According to DFT-r2SCAN, Ge1 Na1 Nd3 S7 (P6₃) (at 300 K) has a lattice thermal conductivity κL in the a direction of 1.9 W/(m·K), a LTC along the b-axis of 1.9 W/(m·K) and a lattice part of the thermal conductivity along c of 2.7 W/(m·K).
At the DFT-r2SCAN level, Mg2 S8 V1 Y3 (R-3m) (at 300 K) shows a lattice thermal conductivity κL of 5.5 W/(m·K), an isotope-pure lattice thermal conductivity (LTC) of 5.5 W/(m·K), a lattice thermal conductivity κL for 100 nm grains of 3.0 W/(m·K), a lattice thermal diffusivity αL of 3.4 mm²/s, a ρc_v of 1.62 MJ/(m³ K) and a heat-capacity-weighted relative anharmonic linewidth (% of phonon frequency) of 2.0.
At the r²SCAN+U level, rutile FeF2 (P42/mnm) (at 300 K) shows a lattice thermal conductivity κL in the a direction of 8.0 W/(m·K), a LTC along the b-axis of 8.0 W/(m·K) and a lattice part of the thermal conductivity along c of 11 W/(m·K).
At the r²SCAN+U level, Ba8 O22 V7 (C2/m) (at 600 K) shows a lattice thermal conductivity κL of 1.0 W/(m·K), an isotope-pure lattice thermal conductivity (LTC) of 1.0 W/(m·K), a lattice thermal conductivity κL for 100 nm grains of 0.98 W/(m·K), a lattice thermal diffusivity αL of 0.40 mm²/s, a ρc_v of 2.59 MJ/(m³ K) and a heat-capacity-weighted relative anharmonic linewidth (% of phonon frequency) of 7.7.
At the DFT-r2SCAN level, Ca1 O3 Zr1 (Cmcm) (at 600 K) shows a lattice thermal conductivity κL of 3.6 W/(m·K), an isotope-pure lattice thermal conductivity (LTC) of 3.6 W/(m·K), a lattice thermal conductivity κL for 100 nm grains of 3.2 W/(m·K), a lattice thermal diffusivity αL of 1.2 mm²/s, a ρc_v of 3.08 MJ/(m³ K) and a heat-capacity-weighted relative anharmonic linewidth (% of phonon frequency) of 6.1.
According to r²SCAN+rVV10, Ag2 Ba2 Np1 S5 (C2/m) (at 300 K) has a lattice thermal conductivity κL in the a direction of 1.4 W/(m·K), a LTC along the b-axis of 2.3 W/(m·K) and a lattice part of the thermal conductivity along c of 1.1 W/(m·K).
According to r²SCAN+U, Cr1 Cu1 O8 P2 (P2₁/m) (at 600 K) has a lattice thermal conductivity κL in the a direction of 3.7 W/(m·K), a LTC along the b-axis of 4.0 W/(m·K) and a lattice part of the thermal conductivity along c of 4.0 W/(m·K).
According to DFT-r2SCAN, Ag1 Cr4 Fe1 Se8 (F-43m) (at 600 K) has a lattice thermal conductivity κL of 2.6 W/(m·K), an isotope-pure lattice thermal conductivity (LTC) of 2.6 W/(m·K), a lattice thermal conductivity κL for 100 nm grains of 1.6 W/(m·K), a lattice thermal diffusivity αL of 1.3 mm²/s, a ρc_v of 1.92 MJ/(m³ K) and a heat-capacity-weighted relative anharmonic linewidth (% of phonon frequency) of 2.4.
According to DFT-r2SCAN, Zn2TaN3 (Cmc21) (at 300 K) has a lattice thermal conductivity κL of 23 W/(m·K), an isotope-pure lattice thermal conductivity (LTC) of 24 W/(m·K), a lattice thermal conductivity κL for 100 nm grains of 11 W/(m·K), a lattice thermal diffusivity αL of 9.1 mm²/s, a ρc_v of 2.50 MJ/(m³ K) and a heat-capacity-weighted relative anharmonic linewidth (% of phonon frequency) of 0.82.
At the r²SCAN+rVV10 level, YCuTe2 (P3m1) (at 300 K) shows a lattice thermal conductivity κL in the a direction of 4.6 W/(m·K), a LTC along the b-axis of 4.6 W/(m·K) and a lattice part of the thermal conductivity along c of 3.4 W/(m·K).
According to r²SCAN+U, SrCoP2O7 (P21/c) (at 600 K) has a lattice thermal conductivity κL in the a direction of 1.6 W/(m·K), a LTC along the b-axis of 1.6 W/(m·K) and a lattice part of the thermal conductivity along c of 1.4 W/(m·K).
At the DFT-r2SCAN level, AgCuF6 (P312) (at 300 K) shows a lattice thermal conductivity κL of 9.3 W/(m·K), an isotope-pure lattice thermal conductivity (LTC) of 9.3 W/(m·K), a lattice thermal conductivity κL for 100 nm grains of 6.1 W/(m·K), a lattice thermal diffusivity αL of 3.2 mm²/s, a ρc_v of 2.94 MJ/(m³ K) and a heat-capacity-weighted relative anharmonic linewidth (% of phonon frequency) of 1.6.
At the r²SCAN+rVV10 level, Cs2 Hg1 O2 (I4/mmm) (at 300 K) shows a lattice thermal conductivity κL of 1.6 W/(m·K), an isotope-pure lattice thermal conductivity (LTC) of 1.6 W/(m·K), a lattice thermal conductivity κL for 100 nm grains of 1.4 W/(m·K), a lattice thermal diffusivity αL of 1.2 mm²/s, a ρc_v of 1.38 MJ/(m³ K) and a heat-capacity-weighted relative anharmonic linewidth (% of phonon frequency) of 5.7.
At the DFT-r2SCAN level, La1 P1 S1 (Pnma) (at 300 K) (remark: metallic, and in good metals electrons carry most of the heat; the lattice part leaves out scattering by electrons, so may be too high) shows a lattice thermal conductivity κL of 6.7 W/(m·K), an isotope-pure lattice thermal conductivity (LTC) of 6.7 W/(m·K), a lattice thermal conductivity κL for 100 nm grains of 4.7 W/(m·K), a lattice thermal diffusivity αL of 4.0 mm²/s, a ρc_v of 1.67 MJ/(m³ K) and a heat-capacity-weighted relative anharmonic linewidth (% of phonon frequency) of 1.2.
At the DFT-r2SCAN level, Cu1 P2 Y1 Zn1 (P3m1) (at 600 K) shows a lattice thermal conductivity κL of 2.4 W/(m·K), an isotope-pure lattice thermal conductivity (LTC) of 2.5 W/(m·K), a lattice thermal conductivity κL for 100 nm grains of 2.0 W/(m·K), a lattice thermal diffusivity αL of 1.1 mm²/s, a ρc_v of 2.29 MJ/(m³ K) and a heat-capacity-weighted relative anharmonic linewidth (% of phonon frequency) of 4.0.
According to r²SCAN+rVV10, Sr3In2As4 (C2/c) (at 600 K) has a lattice thermal conductivity κL of 0.62 W/(m·K), an isotope-pure lattice thermal conductivity (LTC) of 0.62 W/(m·K), a lattice thermal conductivity κL for 100 nm grains of 0.55 W/(m·K), a lattice thermal diffusivity αL of 0.44 mm²/s, a ρc_v of 1.42 MJ/(m³ K) and a heat-capacity-weighted relative anharmonic linewidth (% of phonon frequency) of 6.6.
According to r²SCAN+rVV10, Br2 Nb1 O1 (C2) (at 600 K) has a lattice thermal conductivity κL in the a direction of 0.74 W/(m·K), a LTC along the b-axis of 6.8 W/(m·K) and a lattice part of the thermal conductivity along c of 4.6 W/(m·K).
At the r²SCAN+rVV10 level, Pt1 Rb2 Te2 (Immm) (at 300 K) shows a lattice thermal conductivity κL of 1.9 W/(m·K), an isotope-pure lattice thermal conductivity (LTC) of 1.9 W/(m·K), a lattice thermal conductivity κL for 100 nm grains of 1.3 W/(m·K), a lattice thermal diffusivity αL of 1.6 mm²/s, a ρc_v of 1.18 MJ/(m³ K) and a heat-capacity-weighted relative anharmonic linewidth (% of phonon frequency) of 2.4.
According to DFT-r2SCAN, O7 Se2 Tb2 (P4₂/ncm) (at 600 K) has a lattice thermal conductivity κL in the a direction of 1.5 W/(m·K), a LTC along the b-axis of 1.5 W/(m·K) and a lattice part of the thermal conductivity along c of 2.2 W/(m·K).
According to DFT-r2SCAN, Ga1 Nb1 O4 (C2/m) (at 600 K) has a lattice thermal conductivity κL in the a direction of 3.9 W/(m·K), a LTC along the b-axis of 5.7 W/(m·K) and a lattice part of the thermal conductivity along c of 4.5 W/(m·K).
According to DFT-r2SCAN, BaCr2S4 (Pmmn) (at 600 K) has a lattice thermal conductivity κL in the a direction of 3.6 W/(m·K), a LTC along the b-axis of 1.6 W/(m·K) and a lattice part of the thermal conductivity along c of 3.9 W/(m·K).
According to DFT-r2SCAN, In1 O6 Sb1 Zn2 (R3) (at 600 K) has a lattice thermal conductivity κL of 2.8 W/(m·K), an isotope-pure lattice thermal conductivity (LTC) of 2.8 W/(m·K), a lattice thermal conductivity κL for 100 nm grains of 2.3 W/(m·K), a lattice thermal diffusivity αL of 0.81 mm²/s, a ρc_v of 3.40 MJ/(m³ K) and a heat-capacity-weighted relative anharmonic linewidth (% of phonon frequency) of 5.9.
According to DFT-r2SCAN, Br1 Ca2 N1 (R-3m) (at 300 K) has a lattice thermal conductivity κL of 5.4 W/(m·K), an isotope-pure lattice thermal conductivity (LTC) of 5.5 W/(m·K), a lattice thermal conductivity κL for 100 nm grains of 4.1 W/(m·K), a lattice thermal diffusivity αL of 3.0 mm²/s, a ρc_v of 1.83 MJ/(m³ K) and a heat-capacity-weighted relative anharmonic linewidth (% of phonon frequency) of 2.5.
At the DFT-r2SCAN level, Ba2 O6 Rh1 Ta1 (P6₃/mmc) (at 600 K) shows a lattice thermal conductivity κL in the a direction of 2.8 W/(m·K), a LTC along the b-axis of 2.8 W/(m·K) and a lattice part of the thermal conductivity along c of 2.5 W/(m·K).
According to DFT-r2SCAN, Al2 Ba1 O8 Si2 (P2₁/c) (at 600 K) has a lattice thermal conductivity κL of 2.1 W/(m·K), an isotope-pure lattice thermal conductivity (LTC) of 2.1 W/(m·K), a lattice thermal conductivity κL for 100 nm grains of 1.8 W/(m·K), a lattice thermal diffusivity αL of 0.86 mm²/s, a ρc_v of 2.49 MJ/(m³ K) and a heat-capacity-weighted relative anharmonic linewidth (% of phonon frequency) of 3.1.
At the DFT-r2SCAN level, Ti3Pt4Bi2Sb2 (I-42m) (at 300 K) shows a lattice thermal conductivity κL in the a direction of 9.9 W/(m·K), a LTC along the b-axis of 9.9 W/(m·K) and a lattice part of the thermal conductivity along c of 9.4 W/(m·K).
According to DFT-r2SCAN, Ba2 Cu1 O3 (Immm) (at 300 K) has a lattice thermal conductivity κL in the a direction of 5.3 W/(m·K), a LTC along the b-axis of 6.0 W/(m·K) and a lattice part of the thermal conductivity along c of 5.4 W/(m·K).
At the DFT-r2SCAN level, skutterudite Sn3Ir2Se3 (R-3) (at 600 K) shows a lattice thermal conductivity κL of 3.7 W/(m·K), an isotope-pure lattice thermal conductivity (LTC) of 3.8 W/(m·K), a lattice thermal conductivity κL for 100 nm grains of 2.1 W/(m·K), a lattice thermal diffusivity αL of 2.1 mm²/s, a ρc_v of 1.78 MJ/(m³ K) and a heat-capacity-weighted relative anharmonic linewidth (% of phonon frequency) of 1.1.
At the r²SCAN+U level, Mg1 Mn2 O6 W1 (P2₁/c) (at 300 K) shows a lattice thermal conductivity κL of 2.4 W/(m·K), an isotope-pure lattice thermal conductivity (LTC) of 2.4 W/(m·K), a lattice thermal conductivity κL for 100 nm grains of 2.0 W/(m·K), a lattice thermal diffusivity αL of 0.79 mm²/s, a ρc_v of 3.01 MJ/(m³ K) and a heat-capacity-weighted relative anharmonic linewidth (% of phonon frequency) of 4.1.
According to DFT-r2SCAN, WC-type MoN (at 600 K) (remark: metallic, and in good metals electrons carry most of the heat; the lattice part leaves out scattering by electrons, so may be too high) has a lattice thermal conductivity κL in the a direction of 6.4 W/(m·K), a LTC along the b-axis of 6.4 W/(m·K) and a lattice part of the thermal conductivity along c of 9.3 W/(m·K).
According to r²SCAN+U, Mg1 Mn2 O6 Sn1 (R3) (at 300 K) has a lattice thermal conductivity κL of 8.0 W/(m·K), an isotope-pure lattice thermal conductivity (LTC) of 8.0 W/(m·K), a lattice thermal conductivity κL for 100 nm grains of 4.6 W/(m·K), a lattice thermal diffusivity αL of 2.7 mm²/s, a ρc_v of 2.92 MJ/(m³ K) and a heat-capacity-weighted relative anharmonic linewidth (% of phonon frequency) of 1.5.
At the r²SCAN+rVV10 level, Hg1 Li1 O4 P1 (P-42₁m) (at 300 K) shows a lattice thermal conductivity κL in the a direction of 5.6 W/(m·K), a LTC along the b-axis of 5.6 W/(m·K) and a lattice part of the thermal conductivity along c of 1.9 W/(m·K).